DFT results

Ba<sub>3</sub>Sn<sub>2</sub>O<sub>7</sub> (space group I4/mmm, #139) by HSE06 => cell volume 368.4 Å³, number of formula units Z 2, volume per atom 15.35 Å³
LiTaN<sub>2</sub> (space group Fd-3m, #227) by r2SCAN => cell volume 663.0 Å³, number of formula units Z 16
Ti2Se (space group Pnnm) by r²SCAN+rVV10 => cell volume (36 atoms) 578.9 Å³
RbPb<sub>2</sub>PBr<sub>2</sub> (space group P-6m2, #187) by PBE => cell volume (6 atoms) 201.0 Å³, volume per atom 33.50 Å³
CaCl<sub>2</sub>F<sub>8</sub> (space group P4/mcc, #124) by PBE0 => cell volume 362.3 Å³, number of formula units Z 2, volume per atom 16.47 Å³
Si<sub>3</sub>GeO<sub>8</sub> (space group C2, #5) by PET-OMat-S+D3(BJ) (machine-learned potential) => cell volume 335.6 Å³, number of formula units Z 2
Sn<sub>2</sub>Si<sub>4</sub>CGe<sub>5</sub> (space group Cm, #8) by GFN1-xTB (tight binding) => cell volume 520.4 Å³, number of formula units Z 2, volume per atom 21.68 Å³
Ba2PrSbO6 (space group R-3) by r2SCAN => cell volume (hexagonal axes) 480.6 Å³, number of formula units Z 3, volume per atom 16.02 Å³
CoNi<sub>2</sub>Cu<sub>2</sub> (space group I4/mmm, #139) by EAM (force field) => cell volume (10 atoms) 112.8 Å³, volume per atom 11.28 Å³
CaRhPdAl5 (space group Imm2) by r2SCAN => cell volume 288.2 Å³, number of formula units Z 2
TlCoBiCl6 (space group P312) by r2SCAN => cell volume (9 atoms) 275.3 Å³
Ti<sub>5</sub>Co<sub>6</sub>Zn (space group Immm, #71) by PET-OMat-S (machine-learned potential) => cell volume (Z = 2) 310.7 Å³
Fe<sub>5</sub>Ge (space group P-3m1, #164) by BEEF-vdW => cell volume (Z = 1) 71.51 Å³
Ti<sub>2</sub>PtPdSi<sub>4</sub> (space group Pm, #6) by PBE => cell volume 119.6 Å³, number of atoms in the cell 8
UCuSb<sub>2</sub> (space group P2<sub>1</sub>/m, #11) by r2SCAN => cell volume (8 atoms) 187.2 Å³, volume per atom 23.40 Å³
PbBrCl3 (space group I4mm) by rev-vdW-DF2 => cell volume 289.5 Å³, number of atoms in the cell 10
Ti<sub>3</sub>MoGa<sub>2</sub> (space group P-3m1, #164) by r2SCAN => cell volume (Z = 1) 93.24 Å³
NbVO<sub>5</sub> (space group P2<sub>1</sub>/m, #11) by rVV10 => cell volume (14 atoms) 174.7 Å³
Cs<sub>3</sub>HoO<sub>3</sub> (space group C2/m, #12) by r2SCAN => cell volume (28 atoms) 751.0 Å³
TbNiGeH2 (space group P63/mmc) by r2SCAN => cell volume (10 atoms) 116.1 Å³, volume per atom 11.61 Å³
Ca<sub>4</sub>SbAs (space group I4mm, #107) by PBE+D3 => cell volume 349.6 Å³, number of formula units Z 2
Sc<sub>3</sub>MgZn<sub>8</sub> (space group P3m1, #156) by r2SCAN => cell volume (12 atoms) 196.7 Å³
ordered Hf<sub>1.5</sub>Zr<sub>0.5</sub>BiP (space group P3m1, #156) by AM05 => cell volume (8 atoms) 167.8 Å³
Li2O2 (space group C2/m) by r2SCAN => cell volume (8 atoms) 70.16 Å³
In<sub>2</sub>Sb (space group C2/m, #12) by PBEsol => cell volume 316.5 Å³, number of formula units Z 4, volume per atom 26.37 Å³
SnPb5Ge6 (space group P-4m2) by revPBE => cell volume (Z = 1) 402.2 Å³
Zr<sub>3</sub>Ni<sub>3</sub>Ge<sub>2</sub>Si (space group P-62m, #189) by r2SCAN => cell volume (Z = 1) 137.8 Å³, volume per atom 15.31 Å³
Ti3Pd3Ga2B (space group Amm2) by PET-OMat-S (machine-learned potential) => cell volume (Z = 2) 262.7 Å³
TaNbCN (space group R3m, #160) by MACE-MPA-0 (machine-learned potential) => cell volume (hexagonal axes) 133.9 Å³, number of atoms in the cell 12, volume per atom 11.16 Å³
HgIn<sub>2</sub>SeS<sub>3</sub> (space group P1, #1) by r²SCAN+rVV10 => cell volume (Z = 1) 183.6 Å³, volume per atom 26.23 Å³
ScPtPdIn (space group F-43m, #216) by BEEF-vdW => cell volume (Z = 4) 290.6 Å³
Mg3Cu3P4 (space group P-43m) by LDA => cell volume (10 atoms) 172.9 Å³